Computed values

Compound  Symmetry  System  Functional  Remark  Result  measured
MnGaAlTe3Se  P2  -  r²SCAN+rVV10  -  volume 30 Å³/atom  -
lithium arsenide  P63/mmc  (0001)-oriented surface, 15.6 Å film  r2SCAN meta-GGA  -  surface energy 0.5 J/m2  -
lithium nitride  Pm-3n  -  HSE06 hybrid DFT  -  net magnetic moment 0.0 μB/atom  -
demicheleite-(I) (bismuth sulfoiodide)  Pnma  -  r²SCAN+rVV10  -  shear modulus 11.5 GPa; Young's modulus 29.4 GPa; Poisson ratio 0.28; density 6.59 g/cm³; hydrostatic bulk modulus 20.8 GPa; universal anisotropy index 1.8  density = 6.75 g/cm³ (paraelectric phase I, X-ray density)
NaCl-type strontium selenide  -  on the r2SCAN+rVV10 structure  evGW0  -  calculated band gap 4.2 eV  band gap = 3.81 eV (NaCl type, single crystal, 2 K, indirect, X conduction band to Gamma valence band)
ordered Cd0.5Zn0.5Te  I-42d  -  r²SCAN+rVV10  -  rms displacement along one axis at 0 K (Cd) 0.047 Å; rms displacement along one axis at 0 K (Zn) 0.051 Å; rms displacement along one axis at 0 K (Te) 0.041 Å  -
Ca4BiS2Cl  I4/mmm  -  r2SCAN meta-GGA  doubtful  mean electron effective mass 0.43 m_e  -
C-type scandium oxide  -  Zr–vacancy defect pair (ZrSc–VSc)  PBE0  the host may rearrange around Zr_Sc–v_Sc(+1)  transition level above valence band (+1/-2) 1.95 eV  -
InSnSb  P63mc  -  HSE06 hybrid DFT  -  calculated band gap with spin-orbit coupling 0.00 eV  -
PdPtAl3  P3m1  -  r2SCAN meta-GGA  -  states at the Fermi level per eV per atom of its element (Pd 4d) 0.084; states at the Fermi level per eV per atom of its element (Pt 5d) 0.099; states at the Fermi level per eV per atom of its element (Al 3p) 0.17  -
Zn0.625Cu0.375WO4  P2/c  random alloy  HSE06 hybrid DFT  -  calculated band gap 3.3 eV  -
alpha-PbO2-type SnO2  Pbcn  interstitial H, in the growth that favours it most  r²SCAN with HSE06 band edges  -  formation energy with Fermi level in mid gap -0.90 eV  -